DFT results

| Compound | Space group | Theory | Result |
|---|---|---|---|
| BaSrPt2Ge6 | #38 | SOGGA | unit cell volume 407.8 Å³; number of atoms in the cell 20 |
| PtI3Cl | #9 | DFT-r2SCAN | unit cell volume (Z = 4) 739.6 Å³ |
| TiWCO | R3m | RPBE | unit cell volume (hexagonal axes) 132.0 Å³; number of formula units Z 3 |
| CuPt-type PtAg | - | EAM (force field) | unit cell volume (hexagonal axes, 6 atoms) 91.85 Å³ |
| Cu2SbNi3O8 | #186 | PBE+U | unit cell volume (28 atoms) 303.5 Å³ |
| CuAg8 | I4/mmm | WC | unit cell volume 293.7 Å³; number of atoms in the cell 18 |
| HfV6Te8 | #164 | r2SCAN+rVV10 | unit cell volume (Z = 1) 362.7 Å³ |
| PbHfO3 | #87 | SevenNet-0 (machine-learned potential) | unit cell volume (40 atoms) 708.7 Å³; volume per atom 17.72 Å³ |